| Formula | Symmetry | Case | Theory | Result |
|---|---|---|---|---|
| Gd2MnFe2 | Immm, no. 71 | - | PET-OMat-S (machine-learned potential) | lowest optical phonon at the zone centre (negative if imaginary) 85.35 cm⁻¹ |
| La3Ru2Ga7 | Cmmm, no. 65 | - | r2SCAN meta-GGA | colour CIELAB (L*) 75; colour CIELAB (a*) 1; colour CIELAB (b*) 0.00; colour CIELAB (C*) 1 |
| La3ZnAlS7 | P63, no. 173 | at 600 K | r2SCAN meta-GGA | lattice thermal conductivity within one 100 nm grain (a) 0.75 W/(m K); lattice thermal conductivity within one 100 nm grain (b) 0.75 W/(m K); lattice thermal conductivity within one 100 nm grain (c) 1.0 W/(m K) |
| SrLaSbTe | R3m, no. 160 | - | r²SCAN+rVV10 | field gradient Vzz (Te) -2.08 ×10²¹ V/m²; field gradient's asymmetry (Te) 0.00 |
| Rb4NaCu3F12 | I4/mmm, no. 139 | - | r2SCAN meta-GGA | field gradient Vzz (Rb) 1.32 ×10²¹ V/m²; field gradient's asymmetry (Rb) 0.64; quadrupole coupling size (Rb) 4.27 MHz; highest NQR line (Rb) 2.27 MHz; field gradient Vzz (Na) -0.72 ×10²¹ V/m²; field gradient's asymmetry (Na) 0.00 |
| FePtO4 | Cmmm, no. 65 | - | r²SCAN+U, with independent particles | film's extinction coefficient k at 365 nm 1.24; film's refractive index n at 365 nm 2.68 |
| Ba2AlNbO6 | Fm-3m, no. 225 | - | r2SCAN meta-GGA | bulk modulus 175 GPa |
| Th2Pd2In | P4/mbm, no. 127 | - | r2SCAN meta-GGA | volume 24.0 Å³ per atom |